According to WC, Co₂NiAl₂ (space group R3m) has a DOS within ~0.2 eV of E_F of 0.959 states/eV per atom, a spin polarisation of the electronic states near the Fermi level of -57.18 % and a highest spin moment of any atom of 1.079 μ_B.

At the GGA-PBEsol level, a (110)-oriented surface of L21 ZrNi₂In (film 4.4 angstroms in thickness) shows a DOS within ~0.2 eV of E_F of 1.101 states/eV per atom.